Simulation summary

- AgS2Sc (#160): HSE HSE06 maximum zone-center phonon frequency without the non-analytical term correction 368 cm-1, Raman scattering efficiency of the strongest peak above 50 cm⁻¹ (HSE06) 431.8 10⁻⁹ per cm and steradian, HSE06 differential Raman cross section per unit volume summed over all non-LO lines above 50 cm⁻¹ 858.0 10⁻⁹ per cm and steradian, integrated intensity of the strongest Raman mode normalized to the total spectral area, calculated with HSE06 50 %, HSE06 Raman shift of the most intense line 199 cm-1
- F6Ni2Sr (#162): HSE HSE06 maximum zone-center phonon frequency without the non-analytical term correction 457 cm-1, HSE06 IIR of the most intense line 1077 km/mol per formula unit, HSE06 total integrated infrared absorption intensity per unit volume 14.45 km/mol per Å³, HSE06 intensity of the strongest IR band as a share of the total IR intensity 59 %, frequency ω of the mode with the highest IR intensity at the HSE06 level 352 cm-1